formula & method & remark & result \\
\hline
interface of BiSc0.5Ga0.5O3 with BaSnO3, pseudomorphic on Sr0.5Pb0.5SnO3(001) & a dielectric-dependent hybrid + SOC & - & valence band lineup (BiSc0.5Ga0.5O3 measured from BaSnO3) 0.813 eV; calculated Eg(BiGa0.5Sc0.5O3) 3.660 eV; calculated Eg(BaSnO3) 3.394 eV \\
interface of β-Ga1.5In0.5O3 with β-In0.5Al0.5GaO3, pseudomorphic on β-Ga1.5In0.5O3(001) & a dielectric-dependent hybrid + SOC & this method failed a lab check: barrier for holes & valence band lineup (β-Ga1.5In0.5O3 measured from β-In0.5Al0.5GaO3) -0.128 eV \\
interface of Ga0.125Al0.875N with Ga0.5625Al0.4375N, pseudomorphic on GaN(0001) & HSE06 + SOC & this method failed a lab check: barrier for holes & valence band lineup (Ga0.125Al0.875N measured from Ga0.5625Al0.4375N) -0.192 eV \\
interface of KNbO3 with Bi0.5La0.5ScO3, pseudomorphic on PrScO3(001) & a dielectric-dependent hybrid + SOC & - & valence band lineup (KNbO3 measured from Bi0.5La0.5ScO3) -0.637 eV; calculated Eg(KNbO3) 2.821 eV; calculated Eg(La0.5Bi0.5ScO3) 3.840 eV \\
interface of In0.0625Al0.5Ga0.4375As with Al0.5625In0.4375P, pseudomorphic on GaAs(110) & HSE06 + SOC & - & valence band lineup (In0.0625Al0.5Ga0.4375As measured from Al0.5625In0.4375P) 0.559 eV; calculated Eg(In0.0625Al0.5Ga0.4375As) 1.874 eV; calculated Eg(In0.4375Al0.5625P) 2.196 eV \\
interface of MgSe0.875S0.125 with InP, pseudomorphic on Ge0.875Sn0.125(110) & HSE06 + SOC & - & valence band lineup (MgSe0.875S0.125 measured from InP) -1.513 eV; calculated Eg(MgS0.125Se0.875) 3.571 eV; calculated Eg(InP) 1.430 eV \\
CdS0.375Se0.625/AlSb on InAs(110) & HSE06 + SOC & - & valence band lineup (CdS0.375Se0.625 measured from AlSb) -1.400 eV; calculated Eg(CdS0.375Se0.625) 1.527 eV; calculated Eg(AlSb) 1.362 eV \\
interface of PbTiO3 with SrGe0.25Hf0.75O3, pseudomorphic on SrTiO3(001) & a dielectric-dependent hybrid + SOC & - & valence band lineup (PbTiO3 measured from SrGe0.25Hf0.75O3) 1.329 eV; calculated Eg(PbTiO3) 2.410 eV; calculated Eg(SrHf0.75Ge0.25O3) 6.415 eV \\
In0.4375Al0.5625P/MgS on GaAs(110) & HSE06 + SOC & - & valence band lineup (In0.4375Al0.5625P measured from MgS) 1.968 eV; calculated Eg(In0.4375Al0.5625P) 2.196 eV; calculated Eg(MgS) 4.532 eV \\
interface of LaScO3 with BiY0.25Lu0.75O3, pseudomorphic on LaScO3(001) & a dielectric-dependent hybrid + SOC & - & valence band lineup (LaScO3 measured from BiY0.25Lu0.75O3) -1.072 eV; calculated Eg(LaScO3) 6.168 eV; calculated Eg(BiLu0.75Y0.25O3) 3.561 eV \\